## Sr6PdPt in Amm2
r2SCAN+rVV10 results
energy above the convex hull: 19 meV per atom
crystal binding energy relative to isolated atoms: 3.20 eV atom⁻¹
DOS(E_F): 0.44 per eV per atom
unenhanced Sommerfeld coefficient γ: 8.32 mJ/(mol K²)
mass density: 4.52 g/cm^3
energy of formation including the spin-orbit interaction: -0.401 eV atom⁻¹

## TiPt6Zn in P4/mmm
r2SCAN results
energy above the convex hull: 0.0 meV per atom
crystal binding energy relative to isolated atoms: 5.73 eV atom⁻¹
DOS(E_F): 0.66 per eV per atom
unenhanced Sommerfeld coefficient γ: 12.48 mJ/(mol K²)
mass density: 17.91 g/cm^3
energy of formation including the spin-orbit interaction: -0.680 eV atom⁻¹

## Zr8Rh in I4/mmm
r2SCAN results
energy above the convex hull: 101 meV per atom
crystal binding energy relative to isolated atoms: 5.76 eV atom⁻¹
DOS(E_F): 1.37 per eV per atom
unenhanced Sommerfeld coefficient γ: 29.07 mJ/(mol K²)
mass density: 7.11 g/cm^3

## Sr3Ga2Sn4 in C2/m
r2SCAN results
energy above the convex hull: 45 meV per atom
crystal binding energy relative to isolated atoms: 3.26 eV atom⁻¹
DOS(E_F): 0.12 per eV per atom
unenhanced Sommerfeld coefficient γ: 2.43 mJ/(mol K²)
mass density: 5.46 g/cm^3
energy of formation including the spin-orbit interaction: -0.580 eV atom⁻¹

## Zr3Fe8Ga in P3m1
r2SCAN results
energy above the convex hull: 75 meV per atom
crystal binding energy relative to isolated atoms: 4.92 eV atom⁻¹
DOS(E_F): 0.58 per eV per atom
unenhanced Sommerfeld coefficient γ: 16.4 mJ/(mol K²)
mass density: 7.60 g/cm^3

## LaAcTh2As4 in P2/m
r2SCAN+rVV10 results
energy above the convex hull: 2 meV per atom
crystal binding energy relative to isolated atoms: 5.84 eV atom⁻¹
DOS(E_F): 0.40 per eV per atom
unenhanced Sommerfeld coefficient γ: 7.60 mJ/(mol K²)
mass density: 8.14 g/cm^3
energy of formation including the spin-orbit interaction: -1.716 eV atom⁻¹

## Ca3Pd2Ge4 in C2/m
r2SCAN results
energy above the convex hull: 48 meV per atom
crystal binding energy relative to isolated atoms: 4.06 eV atom⁻¹
DOS(E_F): 0.42 per eV per atom
unenhanced Sommerfeld coefficient γ: 8.91 mJ/(mol K²)
mass density: 5.47 g/cm^3

## MoNi4Pt4 in I4/mmm
r2SCAN results
energy above the convex hull: 110 meV per atom
crystal binding energy relative to isolated atoms: 5.31 eV atom⁻¹
DOS(E_F): 1.08 per eV per atom
unenhanced Sommerfeld coefficient γ: 22.86 mJ/(mol K²)
mass density: 15.31 g/cm^3
energy of formation including the spin-orbit interaction: -0.085 eV atom⁻¹

## Hf4Rh12P in Im-3m
r2SCAN results
energy above the convex hull: 0.0 meV per atom
crystal binding energy relative to isolated atoms: 6.38 eV atom⁻¹
DOS(E_F): 0.74 per eV per atom
unenhanced Sommerfeld coefficient γ: 29.6 mJ/(mol K²)
mass density: 12.84 g/cm^3
energy of formation including the spin-orbit interaction: -0.846 eV atom⁻¹

## NiRh2ZnC in P4/mmm
r2SCAN results
energy above the convex hull: 52 meV per atom
crystal binding energy relative to isolated atoms: 5.05 eV atom⁻¹
DOS(E_F): 0.13 per eV per atom
unenhanced Sommerfeld coefficient γ: 1.50 mJ/(mol K²)
mass density: 9.48 g/cm^3

## Nb2Te2S in P21/m
r2SCAN results
energy above the convex hull: 37 meV per atom
crystal binding energy relative to isolated atoms: 4.85 eV atom⁻¹
DOS(E_F): 0.37 per eV per atom
unenhanced Sommerfeld coefficient γ: 4.40 mJ/(mol K²)
mass density: 6.80 g/cm^3
energy of formation including the spin-orbit interaction: -0.778 eV atom⁻¹

## Bi3S4 in C2/m
r2SCAN+rVV10 results
energy above the convex hull: 141 meV per atom
crystal binding energy relative to isolated atoms: 3.14 eV atom⁻¹
DOS(E_F): 0.29 per eV per atom
unenhanced Sommerfeld coefficient γ: 4.83 mJ/(mol K²)
mass density: 6.47 g/cm^3
energy of formation including the spin-orbit interaction: -0.203 eV atom⁻¹